Simulation summary

Q: What does r²SCAN+rVV10 give for CdSe in R3m?
A: The elastic constant (C11) is 74.4 GPa, the elastic constant (C12) is 46.9 GPa, the elastic constant (C13) is 40.0 GPa, the elastic constant (C33) is 83.3 GPa, the elastic constant (C44) is 12.2 GPa and the elastic constant (C14) is 2.1 GPa.

Task: estimate the r2SCAN result for Sr$_{3}$TiIrO$_{7}$ in I4mm.
Answer: elastic constant (C11) 289 GPa, elastic constant (C12) 115 GPa, elastic constant (C13) 82.7 GPa, elastic constant (C33) 283 GPa, elastic constant (C44) 70.4 GPa and elastic constant (C66) 77.1 GPa

Q: What does r2SCAN give for AgPt$_{4}$Se$_{8}$ in F$\bar{4}$3m?
A: The elastic constant (C11) is 82.7 GPa, the elastic constant (C12) is 55.6 GPa and the elastic constant (C44) is 30.6 GPa.

Task: estimate the r2SCAN result for TiPtZnAl in F$\bar{4}$3m.
Answer: elastic constant (C11) 182 GPa, elastic constant (C12) 154 GPa and elastic constant (C44) 81.8 GPa

Q: What does r2SCAN give for K$_{8}$(H$_{6}$TeO$_{6}$)(P$_{8}$O$_{24}$)·2H$_{2}$O in P$\bar{1}$?
A: The elastic constant (C44) is 17.6 GPa, the elastic constant (C55) is 11.4 GPa, the elastic constant (C66) is 6.7 GPa, the elastic constant (C14) is 1.9 GPa, the elastic constant (C15) is -1.7 GPa and the elastic constant (C16) is -4.2 GPa.

Q: What does r2SCAN give for Y$_{4}$Pt$_{3}$Ga in Pmm2?
A: The elastic constant (C44) is 41.4 GPa, the elastic constant (C55) is 21.7 GPa and the elastic constant (C66) is 50.4 GPa.

Q: What does r²SCAN+rVV10 give for AuCl2 in P-1?
A: The elastic constant (C24) is 1.8 GPa, the elastic constant (C25) is -0.9 GPa, the elastic constant (C26) is -0.2 GPa, the elastic constant (C34) is -3.3 GPa, the elastic constant (C35) is -6.0 GPa and the elastic constant (C36) is 1.5 GPa.

Task: estimate the r2SCAN result for Ga2(HPO3)3 in P63/m.
Answer: elastic constant (C11) 43.7 GPa, elastic constant (C12) 18.8 GPa, elastic constant (C13) 16.5 GPa, elastic constant (C33) 170 GPa and elastic constant (C44) 25.5 GPa

Q: What does r²SCAN+rVV10 give for Sr$_{2}$InBi$_{5}$ in I4/mmm?
A: The elastic constant (C11) is 65.8 GPa, the elastic constant (C12) is 30.7 GPa, the elastic constant (C13) is 40.9 GPa, the elastic constant (C33) is 49.7 GPa, the elastic constant (C44) is 20.9 GPa and the elastic constant (C66) is 7.3 GPa.

Q: What does r2SCAN give for HfTiAuN in Cmcm?
A: The elastic constant (C44) is 132 GPa, the elastic constant (C55) is 108 GPa and the elastic constant (C66) is 47.6 GPa.

Q: What does r²SCAN+rVV10 give for C$_{4}$H$_{16}$Ga$_{2}$MnN$_{4}$S$_{4}$ in C2/c?
A: The elastic constant (C44) is 11.7 GPa, the elastic constant (C55) is 11.7 GPa, the elastic constant (C66) is 10.5 GPa, the elastic constant (C15) is -1.8 GPa, the elastic constant (C25) is 0.7 GPa and the elastic constant (C35) is -6.0 GPa.

Task: estimate the r2SCAN result for monoclinic FeU₂S₅ in C2/c, monoclinic.
Answer: elastic constant (C46) 0.4 GPa

Q: What does r2SCAN give for MgSiAsP in Cc?
A: The elastic constant (C46) is -0.9 GPa.

Task: estimate the r2SCAN result for La8Ir4Ag in C2/m.
Answer: elastic constant (C44) 6.2 GPa, elastic constant (C55) 9.2 GPa, elastic constant (C66) 19.0 GPa, elastic constant (C15) 2.1 GPa, elastic constant (C25) 1.1 GPa and elastic constant (C35) 7.9 GPa

Task: estimate the r2SCAN result for NbMnSi in P$\bar{6}$2m.
Answer: elastic constant (C11) 293 GPa, elastic constant (C12) 68.2 GPa, elastic constant (C13) 118 GPa, elastic constant (C33) 223 GPa and elastic constant (C44) 151 GPa

Task: estimate the r2SCAN result for Y$_{3}$RuPt$_{2}$InSn$_{2}$ in Amm2.
Answer: elastic constant (C44) 47.9 GPa, elastic constant (C55) 56.9 GPa and elastic constant (C66) 56.2 GPa

Q: What does r²SCAN+rVV10 give for RbUTaS$_{6}$ in P312?
A: The elastic constant (C11) is 65.1 GPa, the elastic constant (C12) is 39.3 GPa, the elastic constant (C13) is 16.4 GPa, the elastic constant (C33) is 16.0 GPa, the elastic constant (C44) is 9.1 GPa and the elastic constant (C15) is 6.2 GPa.

Q: What does r²SCAN+rVV10 give for La$_{6}$Sb$_{3}$AsP$_{2}$ in C2/m?
A: The elastic constant (C11) is 147 GPa, the elastic constant (C12) is 24.6 GPa, the elastic constant (C13) is 26.4 GPa, the elastic constant (C22) is 112 GPa, the elastic constant (C23) is 58.5 GPa and the elastic constant (C33) is 112 GPa.

Q: What does r²SCAN+U give for MnGa$_{2}$MoO$_{6}$ in C2/c?
A: The elastic constant (C46) is 9.4 GPa.

Task: estimate the r2SCAN result for Na$_{3}$NpO$_{4}$(OH)$_{2}$ in Fdd2.
Answer: elastic constant (C44) 10.5 GPa, elastic constant (C55) 16.5 GPa and elastic constant (C66) 12.4 GPa

Task: estimate the r²SCAN+rVV10 result for TiSnSe4 in C2/m.
Answer: elastic constant (C44) 27.3 GPa, elastic constant (C55) 17.6 GPa, elastic constant (C66) 17.0 GPa, elastic constant (C15) -7.2 GPa, elastic constant (C25) -6.5 GPa and elastic constant (C35) -22.4 GPa

Task: estimate the r2SCAN result for Ca3Zn2Ga in P4/mmm.
Answer: elastic constant (C11) 60.5 GPa, elastic constant (C12) 28.1 GPa, elastic constant (C13) 27.2 GPa, elastic constant (C33) 61.3 GPa, elastic constant (C44) 37.9 GPa and elastic constant (C66) 38.4 GPa

Task: estimate the r2SCAN result for YPt$_{2}$Al$_{4}$ in Pnma.
Answer: elastic constant (C11) 211 GPa, elastic constant (C12) 77.7 GPa, elastic constant (C13) 99.3 GPa, elastic constant (C22) 249 GPa, elastic constant (C23) 95.8 GPa and elastic constant (C33) 163 GPa

Task: estimate the r²SCAN+rVV10 result for C$_{14}$H$_{21}$NO in P2$_{1}$.
Answer: elastic constant (C11) 21.6 GPa, elastic constant (C12) 11.2 GPa, elastic constant (C13) 5.1 GPa, elastic constant (C22) 15.4 GPa, elastic constant (C23) 9.5 GPa and elastic constant (C33) 19.0 GPa

Q: What does r2SCAN give for AgAuSe$_{2}$ in P2$_{1}$/c?
A: The elastic constant (C11) is 66.8 GPa, the elastic constant (C12) is 41.6 GPa, the elastic constant (C13) is 41.3 GPa, the elastic constant (C22) is 43.6 GPa, the elastic constant (C23) is 34.9 GPa and the elastic constant (C33) is 71.7 GPa.

Q: What does r²SCAN+rVV10 give for C$_{13}$H$_{16}$O in Cc?
A: The elastic constant (C11) is 17.5 GPa, the elastic constant (C12) is 8.9 GPa, the elastic constant (C13) is 9.2 GPa, the elastic constant (C22) is 22.7 GPa, the elastic constant (C23) is 8.9 GPa and the elastic constant (C33) is 21.8 GPa.

Q: What does r²SCAN+rVV10 give for CaCO$_{3}$·6H$_{2}$O in C2/c?
A: The elastic constant (C44) is 11.0 GPa, the elastic constant (C55) is 9.8 GPa, the elastic constant (C66) is 19.0 GPa, the elastic constant (C15) is -2.6 GPa, the elastic constant (C25) is -0.9 GPa and the elastic constant (C35) is -9.7 GPa.

Task: estimate the r²SCAN+rVV10 result for AgCuZnGeTe4 in I-4.
Answer: elastic constant (C11) 70.3 GPa, elastic constant (C12) 43.5 GPa, elastic constant (C13) 44.6 GPa, elastic constant (C33) 69.2 GPa, elastic constant (C44) 28.3 GPa and elastic constant (C66) 26.2 GPa

Q: What does r2SCAN give for Y$_{2}$Si$_{3}$ in Cmcm?
A: The elastic constant (C44) is 32.4 GPa, the elastic constant (C55) is 82.0 GPa and the elastic constant (C66) is 61.2 GPa.

Q: What does r²SCAN+rVV10 give for Sc$_{6}$Bi$_{5}$Te in C2/m?
A: The elastic constant (C11) is 117 GPa, the elastic constant (C12) is 35.5 GPa, the elastic constant (C13) is 48.1 GPa, the elastic constant (C22) is 116 GPa, the elastic constant (C23) is 48.0 GPa and the elastic constant (C33) is 104 GPa.

Task: estimate the r²SCAN+rVV10 result for triclinic C₉H₆DyN₃O₇ in P1̄.
Answer: elastic constant (C11) 48.9 GPa, elastic constant (C12) 31.9 GPa, elastic constant (C13) 21.4 GPa, elastic constant (C22) 72.4 GPa, elastic constant (C23) 25.1 GPa and elastic constant (C33) 75.1 GPa

Q: What does r2SCAN give for HfZrAg$_{6}$ in Pmm2?
A: The elastic constant (C44) is 39.7 GPa, the elastic constant (C55) is 29.8 GPa and the elastic constant (C66) is 29.0 GPa.